Calculated properties

DFT-PBEsol run on CoCuAg₈ [Cmmm, orthorhombic] (remark: not the ground state) finished: ΔEf = 0.15 eV per atom